* La8FeAg2 (space group C2/m): r2SCAN meta-GGA La–Fe nearest-neighbor distance 2.78 Å, La–Ag nearest-neighbor distance 3.13 Å
* CsTlPbS$_{2}$ (space group C2/m): HSE06 hybrid DFT calculated minimum vertical gap between the valence and conduction bands 2.24 eV, calculated band gap including spin-orbit coupling 1.52 eV, calculated E$_{g}$^dir (with SOC) 2.02 eV
* Tl$_{2}$SbF$_{5}$ (space group Cmcm): r2SCAN+rVV10 hole mass along the a-axis 1.1 m0, m$_{h}$* along b 2.7 m0, m$_{h}$* along c 3.2 m0
* Ba$_{2}$Co$_{2}$Ge$_{2}$C (space group P$\bar{1}$): r2SCAN meta-GGA formation energy per atom -0.29 eV atom⁻¹
* Cu$_{3}$ZnF$_{8}$ (space group P1): r2SCAN meta-GGA E above hull 76 meV/atom, cohesive energy (E$_{coh}$) 3.63 eV atom⁻¹, density ρ 4.60 g/cc
* La$_{3}$V$_{2}$N$_{6}$ (space group I4/mmm): r2SCAN meta-GGA ∂P$_{a}$/∂T at constant strain at 300 K 4.3 MPa/K, temperature derivative of thermal pressure in the b direction at 300 K 4.3 MPa/K, temperature derivative of thermal pressure in the c direction at 300 K 4.1 MPa/K
* Y2NBr3 (space group C2/m): DFT-LDA volume per atom 23.9 Å³/atom
* AgMg$_{2}$GaS$_{4}$ (space group Pmn2$_{1}$): r2SCAN meta-GGA density ρ 3.32 g/cc, energy relative to competing phases 11 meV/atom, cohesive energy (E$_{coh}$) 3.76 eV atom⁻¹
* La$_{5}$PtSb$_{2}$ (space group Pbam): r2SCAN+rVV10 shear modulus G 26.3 GPa, Young's modulus 68.1 GPa, Poisson's ratio ν 0.29, density ρ 7.45 g/cc, incompressibility K 53.3 GPa, universal anisotropy 0.65
* LaTc$_{2}$C$_{2}$ (space group Fddd): r2SCAN meta-GGA plasma frequency ω$_{p}$ 2.59 eV, Fermi-surface rms average of v$_{F}$ 3.04 ×10⁵ m/s, product of resistivity and mean free path 24.3 ×10⁻¹⁶ Ω m², smallest intraband plasma frequency 2.20 eV, largest principal value of ω$_{p}$ 3.20 eV, ρλ product along the best axis 17.5 ×10⁻¹⁶ Ω m²
* (011) RbY(SeO$_{3}$)Cl$_{2}$ surface (space group P$\bar{1}$), outermost layer Cl, subsurface O: r2SCAN meta-GGA outward relaxation of surface Cl atoms relative to the slab center -0.01 Å
* ZnSn$_{2}$Se$_{3}$ (space group I4/mmm), in the CdSn$_{2}$Se$_{3}$ lattice: r2SCAN meta-GGA reflectivity at 589 nm 48.10 %, index of refraction at 589 nm 4.480, k (589 nm) 2.121, index of refraction at 193 nm 1.256, k (193 nm) 1.739
* La$_{8}$NiIr$_{3}$Au$_{4}$ (space group R$\bar{3}$m): r2SCAN meta-GGA ρ × λ (worst axis) 26.0 ×10⁻¹⁶ Ω m²
* RuGa$_{2}$ (space group Fddd): HSE06 hybrid DFT calculated minimum vertical gap between the valence and conduction bands 1.50 eV, calculated band gap including spin-orbit coupling 0.57 eV; vs measured: optical gap = 0.85 eV (298 K)
* MgPuF$_{6}$ (space group Fm$\bar{3}$m): r2SCAN meta-GGA E above hull 58 meV/atom, cohesive energy (E$_{coh}$) 5.09 eV atom⁻¹, density ρ 4.47 g/cc, heat of formation with spin-orbit effects included -3.835 eV atom⁻¹
* Mg2Sn2As3P (space group C2), Mg on Sn's site, in the growth that favours it most: r2SCAN+rVV10 with HSE06 band edges (remark: further charges may be stable) defect formation energy ΔH$_{D}$,q (q = 0, E$_{F}$ = E$_{V}$) 2.91 eV, defect formation energy ΔH$_{D}$,q (q = -1, E$_{F}$ = E$_{V}$) 2.95 eV, defect formation energy ΔH$_{D}$,q (q = -2, E$_{F}$ = E$_{V}$) 3.12 eV